Calculated properties

Ga4TeSe3 (No. 156) by PBE+D3(BJ) => unit cell volume 414.7 Å³, number of formula units Z 2
LaNiAl (No. 189) by DFT-PBE => cell volume 182.5 Å³, number of atoms in the cell 9
ZrPt4S7Se3 (No. 156) by r2SCAN+rVV10 => unit cell volume (Z = 1) 301.3 Å³
Sr23CuNb4O32 (No. 8) by DFT-r2SCAN => conventional cell volume (120 atoms) 2072 Å³, volume per atom 17.27 Å³
IrAgTe4 (No. 14) by DFT-PBEsol => conventional cell volume 292.6 Å³, number of formula units Z 2, volume per atom 24.39 Å³
NaCu2Br3 (No. 63) by DFT-PBEsol => cell volume V 602.8 Å³, number of atoms in the cell 24, volume per atom 25.12 Å³
Y8Ge3Se3S (R-3m) by r2SCAN+rVV10 => volume of the conventional unit cell (hexagonal axes) 1142 Å³, number of formula units Z 3, volume per atom 25.37 Å³
Cd2HgS3 (No. 44) by DFT-PBE => unit cell volume 316.8 Å³, number of atoms in the cell 12
WGeSi (No. 43) by MACE-MPA-0 (machine-learned potential) => conventional cell volume 340.7 Å³, number of atoms in the cell 24
HfZrCl4 (No. 6) by optB88-vdW => volume of the unit cell 127.0 Å³, number of formula units Z 1
MgCdTe2 (R3m) by DFT-PBEsol => unit cell volume (hexagonal axes, 12 atoms) 405.6 Å³
GeW2O8 (P2/c) by DFT-HSE06 => unit-cell volume 246.0 Å³, number of atoms in the cell 22
Ga4N2PSb (No. 160) by rev-vdW-DF2 => cell volume (hexagonal axes, Z = 3) 417.0 Å³, volume per atom 17.37 Å³
SiTeO5 (C2/c) by r2SCAN+rVV10 => unit cell volume (28 atoms) 343.8 Å³, volume per atom 12.28 Å³
Na2AgCuO4 (No. 38) by DFT-PBE => cell volume 235.8 Å³, number of formula units Z 2, volume per atom 14.74 Å³
RbCoO2 (No. 122) by DFT-r2SCAN => cell volume 253.9 Å³, number of formula units Z 4
KAs (No. 19) by DFT-r2SCAN => cell volume V 501.8 Å³, number of formula units Z 8
Na2CuP (No. 63) by DFT-r2SCAN => cell volume 310.1 Å³, number of atoms in the cell 16, volume per atom 19.38 Å³
Rb2Au2Cd (Immm) by DFT-r2SCAN => volume of the conventional unit cell 310.8 Å³, number of atoms in the cell 10
NbV5Ni2 (No. 115) by SOGGA => volume of the conventional unit cell 102.6 Å³, number of atoms in the cell 8
LaNiIn4 (No. 63) by DFT-r2SCAN => conventional cell volume 551.5 Å³, number of formula units Z 4
C14 TaCo2 by DFT-PBE => conventional cell volume 151.5 Å³, number of formula units Z 4
NiFe (No. 166) by DFT-PBE => volume of the conventional unit cell (hexagonal axes) 67.96 Å³, number of atoms in the cell 6
Ga3As2Sb (No. 156) by DFT-PBEsol => cell volume (6 atoms) 147.8 Å³
Rb4Ge(P2S6)2 (C2/c) by DFT-PBE => cell volume (Z = 4) 2580 Å³
NbSnPtTe6 (No. 146) by optB88-vdW => unit cell volume (hexagonal axes, Z = 3) 839.7 Å³
Li2RhGa (No. 216) by optB88-vdW => cell volume 217.0 Å³, number of atoms in the cell 16, volume per atom 13.56 Å³
Li2CrO3 (No. 15) by r2SCAN+U => cell volume 237.1 Å³, number of formula units Z 4
RbAuI3 (C2/m) by BLYP (remark: it relaxed far from the starting structure) => cell volume (Z = 4) 1064 Å³
KPaCl6 (No. 216) by r2SCAN+rVV10 => cell volume (Z = 4) 1048 Å³
La5GeTe4 (I4/m) by r2SCAN+rVV10 => volume of the unit cell 664.4 Å³, number of atoms in the cell 20
CoPdS2 (No. 187) by OFR2 => conventional cell volume 60.45 Å³, number of atoms in the cell 4